Ni2PuGeH (space group Cmcm, no. 63) by r2SCAN meta-GGA -> Ge 4s electron count per atom (filled states) 1.3, band center ε_4s − EF of occupied Ge states -9.49 eV, Ge 4p electron count per atom (filled states) 3.0, band center ε_4p − EF of occupied Ge states -3.60 eV, H 1s electron count per atom (filled states) 1.1, band center ε_1s − EF of occupied H states -6.18 eV
Ba-Co-In compound BaCoIn6 (space group P4/mmm, no. 123) by r2SCAN meta-GGA -> Ba 5p electron count per atom (filled states) 5.9, band center ε_5p − EF of occupied Ba states -14.10 eV, Co 3d electron count per atom (filled states) 7.7, band center ε_3d − EF of occupied Co states -2.30 eV, In 5s electron count per atom (filled states) 1.1, band center ε_5s − EF of occupied In states -5.86 eV
Sc3MoRu4 (space group R-3m) by r2SCAN meta-GGA -> Sc 3d electron count per atom (filled states) 1.8, band center ε_3d − EF of occupied Sc states -2.16 eV, Mo 4d electron count per atom (filled states) 5.0, band center ε_4d − EF of occupied Mo states -3.15 eV, Ru 4d electron count per atom (filled states) 7.4, band center ε_4d − EF of occupied Ru states -2.32 eV
ordered VSe1.5S0.5 (space group Pm, no. 6) by r2SCAN+rVV10 -> V 3d electron count per atom (filled states) 3.8, band center ε_3d − EF of occupied V states -2.41 eV, Se 4p electron count per atom (filled states) 4.4, band center ε_4p − EF of occupied Se states -3.00 eV, S 3p electron count per atom (filled states) 4.5, band center ε_3p − EF of occupied S states -3.67 eV
Sc-Fe-Au compound Sc2FeAu (space group P4/mmm, no. 123) by r2SCAN meta-GGA -> Sc 3d electron count per atom (filled states) 1.9, band center ε_3d − EF of occupied Sc states -1.78 eV, Fe 3d electron count per atom (filled states) 6.9, band center ε_3d − EF of occupied Fe states -1.83 eV, Au 5d electron count per atom (filled states) 9.6, band center ε_5d − EF of occupied Au states -5.30 eV
Ag3HgVO4 (silver mercury vanadium oxide) (space group P1, no. 1) by r2SCAN+U -> O 2p electron count per atom (filled states) 4.9, occupied O 2p band centre relative to the VBM -3.47 eV
ordered Ba0.5Ca0.5ZnIn (space group P-3m1, no. 164) by r2SCAN meta-GGA -> In 5p electron count per atom (filled states) 3.4, band center ε_5p − EF of occupied In states -1.70 eV
Ca5Ni15B4 (calcium nickel boride) (space group P63/mmc, no. 194) by r2SCAN meta-GGA -> Ni 3d electron count per atom (filled states) 8.9, band center ε_3d − EF of occupied Ni states -1.92 eV, B 2p electron count per atom (filled states) 2.8, band center ε_2p − EF of occupied B states -4.32 eV
Y4CON2 (space group I4/mmm, no. 139) by r2SCAN meta-GGA -> Y 4d electron count per atom (filled states) 1.6, band center ε_4d − EF of occupied Y states -2.61 eV, C 2p electron count per atom (filled states) 3.4, band center ε_2p − EF of occupied C states -1.26 eV, O 2p electron count per atom (filled states) 4.9, band center ε_2p − EF of occupied O states -4.78 eV
SrYGa3O7 (strontium yttrium gallium oxide) (space group Cmm2, no. 35) by r2SCAN meta-GGA -> O 2p electron count per atom (filled states) 5.0, occupied O 2p band centre relative to the VBM -1.69 eV
Cu12Zn3Si (copper zinc silicide) (space group P4/mmm, no. 123) by r2SCAN meta-GGA -> Cu 3d electron count per atom (filled states) 9.8, band center ε_3d − EF of occupied Cu states -3.35 eV, Zn 3d electron count per atom (filled states) 10, band center ε_3d − EF of occupied Zn states -7.75 eV, Si 3p electron count per atom (filled states) 3.5, band center ε_3p − EF of occupied Si states -4.46 eV
K2NiF6 (potassium nickel fluoride) (space group Fm-3m, no. 225) by r2SCAN+U -> K 3p electron count per atom (filled states) 6.0, occupied K 3p band centre relative to the VBM -8.85 eV, Ni 3d electron count per atom (filled states) 7.7, occupied Ni 3d band centre relative to the VBM -3.16 eV, F 2p electron count per atom (filled states) 5.6, occupied F 2p band centre relative to the VBM -1.29 eV
ZrNbB4 (zirconium niobium boride) (space group P6/mmm, no. 191) by r2SCAN meta-GGA -> Zr 4d electron count per atom (filled states) 3.0, band center ε_4d − EF of occupied Zr states -4.14 eV, Nb 4d electron count per atom (filled states) 4.1, band center ε_4d − EF of occupied Nb states -4.48 eV, B 2p electron count per atom (filled states) 2.5, band center ε_2p − EF of occupied B states -5.67 eV
Rb2LiYbF6 (space group Fm-3m) by r2SCAN meta-GGA -> Rb 4p electron count per atom (filled states) 5.9, occupied Rb 4p band centre relative to the VBM -8.57 eV, Yb 5d electron count per atom (filled states) 1.1, occupied Yb 5d band centre relative to the VBM -3.59 eV, Yb 4f electron count per atom (filled states) 13, occupied Yb 4f band centre relative to the VBM -1.10 eV
Li3PuSe3 (lithium plutonium selenide) (space group R-3, no. 148) by r2SCAN meta-GGA -> Pu 6d electron count per atom (filled states) 2.1, Pu 5f electron count per atom (filled states) 5.3, occupied Pu 5f band centre relative to the VBM -0.56 eV, Se 4p electron count per atom (filled states) 4.9, occupied Se 4p band centre relative to the VBM -2.31 eV
In3UBr7 (indium uranium bromide) (space group P1, no. 1) by r2SCAN+U -> In 5s electron count per atom (filled states) 1.9, occupied In 5s band centre relative to the VBM -2.38 eV, In 5p electron count per atom (filled states) 0.9, U 6d electron count per atom (filled states) 2.2, U 5f electron count per atom (filled states) 2.8, occupied U 5f band centre relative to the VBM -1.25 eV